First-principles data

According to r²SCAN, Au₄Li₂Na in I4/mmm, no. 139 has a unit cell volume of 251.0 Å³ and a number of formula units Z of 2.
According to SCAN, orthorhombic BaBr₂ in Pnma, no. 62 has a cell volume V (Z = 4) of 411.2 Å³.
At the r2SCAN+rVV10 level, PtLi₃NaO₄ in Cm, no. 8 shows a unit cell volume (18 atoms) of 201.0 Å³.
At the r2SCAN+rVV10 level, ZnBe₃Po₂Te₂ in C2, no. 5 shows a unit cell volume (16 atoms) of 400.3 Å³.
According to r²SCAN, CuNb₃ in Pm3̄n, no. 223 has a unit-cell volume of 132.8 Å³, a number of atoms in the cell of 8 and a volume per atom of 16.60 Å³.
At the GGA-PBE level, γ′-AlPt₃ shows a unit-cell volume (Z = 1) of 60.11 Å³ and a volume per atom of 15.03 Å³.
At the HSE level, Na₄P₂S₆ in C2/m, no. 12 shows a volume of the unit cell of 555.6 Å³ and a number of atoms in the cell of 24.
At the r²SCAN level, Ga₂Ru₃La in P6/mmm, no. 191 shows a conventional cell volume (Z = 1) of 105.8 Å³.
At the BLYP level, Al₃In₂P₄As in R3m, no. 160 shows a unit cell volume (hexagonal axes, 30 atoms) of 750.1 Å³ and a volume per atom of 25.00 Å³.
According to RPBE, NbTa₂Ge₆ in C222, no. 21 has a volume of the conventional unit cell of 302.5 Å³ and a number of atoms in the cell of 18.
According to PET-OMAD-S (machine-learned potential), CsH in P6₃/mmc, no. 194 has a unit cell volume of 117.4 Å³, a number of atoms in the cell of 4 and a volume per atom of 29.35 Å³.
At the TPSS level, ZnSe in Fm-3m shows a cell volume of 149.7 Å³ and a number of atoms in the cell of 8.